## LaRh2Si2 (I4/mmm)
r²SCAN results
plasma energy: 4.1 eV
root mean square Fermi speed: 0.47 ×10⁶ m/s
states of both spins at Fermi level: 0.51 per eV per atom
electron phonon coupling lambda: 0.43
transport electron phonon coupling: 0.41
phonon energy below which half of the transport coupling lies: 19 meV

## BaIr2GaAs (I4mm)
r²SCAN results
plasma energy: 3.0 eV
root mean square Fermi speed: 0.60 ×10⁶ m/s
coupling weighted logarithmic mean phonon energy: 12 meV
coupling weighted root mean square phonon energy: 16 meV
lambda times mean square phonon energy: 45 meV²
phonon energy below which half of lambda lies: 11 meV

## PuSi2 (plutonium disilicide) (No. 191)
PBEsol results
plasma energy (carriers by spin, each): 1.3 eV
states at Fermi level (carriers by spin, each): 0.97 per eV per atom
electron phonon coupling lambda (carriers by spin, each): 0.12
transport electron phonon coupling (carriers by spin, each): 0.18

## ScTeS (No. 63)
r²SCAN results
plasma energy: 3.6 eV
root mean square Fermi speed: 0.71 ×10⁶ m/s
states of both spins at Fermi level: 0.25 per eV per atom
electron phonon coupling lambda: 0.32
transport electron phonon coupling: 0.41
phonon energy below which half of the transport coupling lies: 15 meV

## D022 HfAl3 (I4/mmm)
r²SCAN results
plasma energy: 5.0 eV
root mean square Fermi speed: 0.75 ×10⁶ m/s
states of both spins at Fermi level: 0.29 per eV per atom
electron phonon coupling lambda: 0.21
transport electron phonon coupling: 0.22
phonon energy below which half of the transport coupling lies: 25 meV

## ZrNi4Zn (No. 216)
r²SCAN results
plasma energy: 2.9 eV
root mean square Fermi speed: 0.27 ×10⁶ m/s
states of both spins at Fermi level: 0.55 per eV per atom
electron phonon coupling lambda: 0.24
transport electron phonon coupling: 0.26
phonon energy below which half of the transport coupling lies: 14 meV

## SrMg (No. 221)
r²SCAN results
plasma energy: 4.7 eV
root mean square Fermi speed: 0.60 ×10⁶ m/s
coupling weighted logarithmic mean phonon energy: 11 meV
coupling weighted root mean square phonon energy: 14 meV
lambda times mean square phonon energy: 61 meV²
phonon energy below which half of lambda lies: 15 meV

## ZrPd2 (No. 139)
r²SCAN results
plasma energy (a): 4.9 eV
plasma energy (c): 3.5 eV